r2SCAN run on orthorhombic Ba2TaMoN5 (Cmc2_1) finished: barium 5p occupation number per atom = 5.9, occupied Ba 5p band centre relative to the VBM = -11.68 eV, tantalum 5d occupation number per atom = 2.9, occupied Ta 5d band centre relative to the VBM = -2.73 eV, molybdenum 4d occupation number per atom = 3.9, occupied Mo 4d band centre relative to the VBM = -4.03 eV
r2SCAN run on La2VN3 (Immm) finished: nitrogen 2p occupation number per atom = 4.0, centre of gravity of the occupied N 2p states with respect to the Fermi energy = -2.88 eV
r2SCAN run on monoclinic Mn16SiC4 (C2/m) finished: manganese 3d occupation number per atom = 5.7, centre of gravity of the occupied Mn 3d states with respect to the Fermi energy = -2.90 eV, silicon 3p occupation number per atom = 3.4, centre of gravity of the occupied Si 3p states with respect to the Fermi energy = -4.39 eV, carbon 2p occupation number per atom = 3.6, centre of gravity of the occupied C 2p states with respect to the Fermi energy = -4.94 eV
r²SCAN+rVV10 run on Cs2PtBr3Cl (Amm2) finished: cesium 5p occupation number per atom = 6.0, occupied Cs 5p band centre relative to the VBM = -7.20 eV, platinum 5d occupation number per atom = 8.7, occupied Pt 5d band centre relative to the VBM = -1.45 eV, bromine 4p occupation number per atom = 5.5, occupied Br 4p band centre relative to the VBM = -2.14 eV
r²SCAN+rVV10 run on triclinic C16H12F3NO4 (P-1) finished: carbon 2p occupation number per atom = 2.6, occupied C 2p band centre relative to the VBM = -5.17 eV, hydrogen 1s occupation number per atom = 0.6, occupied H 1s band centre relative to the VBM = -6.25 eV, oxygen 2p occupation number per atom = 4.7, occupied O 2p band centre relative to the VBM = -3.56 eV
r2SCAN run on orthorhombic Ir5PdAl6 (Cmmm) finished: iridium 5d occupation number per atom = 8.2, centre of gravity of the occupied Ir 5d states with respect to the Fermi energy = -3.95 eV, palladium 4d occupation number per atom = 9.3, centre of gravity of the occupied Pd 4d states with respect to the Fermi energy = -4.61 eV, aluminum 3p occupation number per atom = 2.1, centre of gravity of the occupied Al 3p states with respect to the Fermi energy = -5.45 eV
r2SCAN run on tetragonal Ti2IrPt (P4/mmm) finished: titanium 3d occupation number per atom = 2.8, centre of gravity of the occupied Ti 3d states with respect to the Fermi energy = -2.35 eV, iridium 5d occupation number per atom = 7.9, centre of gravity of the occupied Ir 5d states with respect to the Fermi energy = -3.50 eV, platinum 5d occupation number per atom = 8.9, centre of gravity of the occupied Pt 5d states with respect to the Fermi energy = -4.08 eV
r2SCAN run on La5Ge2C2 (Pbam) finished: germanium 4p occupation number per atom = 3.1, centre of gravity of the occupied Ge 4p states with respect to the Fermi energy = -1.58 eV, carbon 2p occupation number per atom = 3.0, centre of gravity of the occupied C 2p states with respect to the Fermi energy = -3.90 eV
r²SCAN+U run on monoclinic Na3Li2PuO6 (C2/m) finished: plutonium 6d occupation number per atom = 1.7, occupied Pu 6d band centre relative to the VBM = -3.18 eV, plutonium 5f occupation number per atom = 4.7, occupied Pu 5f band centre relative to the VBM = -1.71 eV, oxygen 2p occupation number per atom = 4.8, occupied O 2p band centre relative to the VBM = -1.77 eV
r2SCAN run on orthorhombic Zr4TiZn (Cmmm) finished: zirconium 4d occupation number per atom = 3.2, centre of gravity of the occupied Zr 4d states with respect to the Fermi energy = -1.36 eV, titanium 3d occupation number per atom = 2.9, centre of gravity of the occupied Ti 3d states with respect to the Fermi energy = -1.12 eV, zinc 3d occupation number per atom = 9.9, centre of gravity of the occupied Zn 3d states with respect to the Fermi energy = -7.02 eV
r2SCAN run on tetragonal HfNiBC (P4/nmm) finished: carbon 2p occupation number per atom = 3.4, centre of gravity of the occupied C 2p states with respect to the Fermi energy = -4.50 eV
r2SCAN run on hexagonal Hf6Zr2Fe (P-62m) finished: hafnium 5d occupation number per atom = 3.0, centre of gravity of the occupied Hf 5d states with respect to the Fermi energy = -1.73 eV, zirconium 4d occupation number per atom = 3.2, centre of gravity of the occupied Zr 4d states with respect to the Fermi energy = -1.56 eV, iron 3d occupation number per atom = 6.9, centre of gravity of the occupied Fe 3d states with respect to the Fermi energy = -1.80 eV